Calculated properties

- rhombohedral Ra$_{2}$PI (R$\bar{3}$m): HSE06 calculated lowest direct bandgap 1.93 eV, calculated band gap with SOC 1.80 eV, calculated SOC-corrected minimum direct gap 1.80 eV
- pyrochlore Rh$_{2}$Lu$_{2}$O$_{7}$: HSE06 calculated lowest direct bandgap 1.22 eV